Computed values

sodium tetrahydroxocuprate (Na2Cu(OH)4) (Pna2_1, #33)
functional: r2SCAN+U
V$_{zz}$(Cu): -10.8 ×10²¹ V/m²
Cu quadrupolar asymmetry parameter η$_Q$: 0.11
size of the Cu NMR quadrupolar coupling C$_Q$: 57.3 MHz
highest nuclear quadrupole resonance frequency of copper: 28.7 MHz

Zr$_2$NiIr (P2$_1$/m, No. 11)
functional: r2SCAN
V$_{zz}$(Ni): 3.06 ×10²¹ V/m²
Ni quadrupolar asymmetry parameter η$_Q$: 0.67
size of the Ni NMR quadrupolar coupling C$_Q$: 12.0 MHz
highest nuclear quadrupole resonance frequency of nickel: 6.43 MHz

VRhH (P4/mmm, No. 123)
functional: r2SCAN
V$_{zz}$(H): -0.21 ×10²¹ V/m²
H quadrupolar asymmetry parameter η$_Q$: 0.00
size of the H NMR quadrupolar coupling C$_Q$: 0.015 MHz
highest nuclear quadrupole resonance frequency of hydrogen: 0.011 MHz

Rb$_2$PbHg$_2$Te$_4$ (C2/m, No. 12)
functional: r2SCAN+rVV10
V$_{zz}$(Rb): -0.47 ×10²¹ V/m²
Rb quadrupolar asymmetry parameter η$_Q$: 0.22
size of the Rb NMR quadrupolar coupling C$_Q$: 1.52 MHz
highest nuclear quadrupole resonance frequency of rubidium: 0.765 MHz
V$_{zz}$(Pb): 22.7 ×10²¹ V/m²
Pb quadrupolar asymmetry parameter η$_Q$: 0.02